At the r2SCAN level, TiVMo2O6 (R3) (+2.4% biaxial strain in the (0001) plane) (remark: doubtful: the cells may be in different spin or electronic states, so their differences needn't come from the stated change) shows a lattice parameter c of 14.14 angstrom, a D$_{calc}$ of 5.946 g/cc, a mean nearest-neighbor separation of 2.022 angstrom, a minimum first-shell distance around O of 1.995 angstrom, a longest center-to-vertex distance in the O coordination polyhedron of 2.109 angstrom and a lattice strain Δd/d$_{0}$ of the (0001) planes of -4.051 %.
At the r2SCAN level, AgRhSe$_{2}$ (R$\bar{3}$m, no. 166) (remark: doubtful) shows a lattice parameter c of 19.90 angstrom.